DFT results

LiNbO3-type ZnSnO3 (uniaxial ε_[0001] = +2.25%, ε⊥ = 0) was studied in DD-r2SCANH, where its calculated energy gap equals 3.88 eV. In experiments on unstrained ZnSnO3 (R3c), the band gap is 3.4 eV. Within r2SCAN+rVV10, Cs2WO4 (Pnma, orthorhombic) is found to have a calculated energy gap of 5.57 eV.